DFT results

monoclinic RuGe2 (No. 12) / r2SCAN / incompressibility: 150 GPa